First-principles data

| crystal | space group | system | functional | long-time d-shell moment in the paramagnet (maximum over sites) [μ_B] | largest equal-time local magnetic moment of any d shell [μ_B] | quasiparticle mass enhancement |
|---|---|---|---|---|---|---|
| W2Co5Ir5 | Pmmm, No. 47 | superlattice, 1/1 stacking | PBEsol+DMFT | 0.357 | 1.508 | 1.423 |